Simulation summary

crystal, space group, functional, result
3R-niobium disulfide, -, r2SCAN+D4, magnetic moment 0.00 μB per formula unit
AuKTe, No. 194, r2SCAN, magnetic moment per formula unit 0.00 μB